{"formula": "monoclinic GeS", "sg": "P21/m", "case": "interstitial S, under the most favorable growth conditions for the defect", "xc": "r²SCAN+rVV10 with HSE06 band edges", "remark": "The perfect crystal gains by a distortion that a defect or a carrier set off in another calculation, so it is probably unstable at 0 K, and these numbers are for the undistorted form", "E_form (EF at midgap) [eV]": 1.62}